{"compound": "β-SnB4O7", "system": "substitutional beryllium on the boron site (BeB), Wyckoff position 4b at (0.25, 0.82, 0.91), most favourable chemical potential limit for the defect", "method": "r2SCAN with HSE06 band edges", "remark": "further charges may be stable", "defect formation energy with E_F halfway between the VBM and CBM [eV]": -0.16}
{"compound": "GaN(0001) covered by NbC", "method": "r2SCAN with HSE06 band edges", "remark": "this method failed its lab check", "electron Schottky barrier [eV]": 1.32, "hole Schottky barrier [eV]": 1.83}
{"compound": "ZrAuGa", "space_group": "P63/mmc, no. 194", "method": "HSE06", "cell volume per atom [Å³ per atom]": 18.2}
{"compound": "BaSb2O6", "space_group": "Cmcm, no. 63", "method": "r2SCAN", "crystal density [g/cm^3]": 6.55, "energy above the lowest-energy combination of other phases [meV atom⁻¹]": 42, "cohesive energy of the solid [eV per atom]": 4.72}
{"compound": "C6H3KN8O9", "space_group": "P-1", "method": "r2SCAN+rVV10 shifted to the HSE06 gap", "long-wavelength refractive index": 1.87, "ion-clamped dielectric constant": 3.49, "refractive index n (λ = 589 nm)": 1.97, "long-wavelength refractive-index anisotropy": 0.452, "birefringence at 589 nm": 0.540, "Abbe coefficient": 9.8}
{"compound": "ScSe", "space_group": "P63/mmc, no. 194", "method": "r2SCAN", "resistivity × MFP, worst axis [×10⁻¹⁶ Ω m²]": 22.6}
{"compound": "CaCu2SiS4", "space_group": "I-42m", "method": "PBEsol", "lowest zone-center optical phonon frequency (negative if imaginary) [cm⁻¹]": 55.84}
{"compound": "ScIr2Al2", "space_group": "P4/mbm", "method": "r2SCAN", "average partial charge on scandium by Bader partitioning [e]": 1.49, "average partial charge on iridium by Bader partitioning [e]": -2.79, "average partial charge on aluminum by Bader partitioning [e]": 2.04}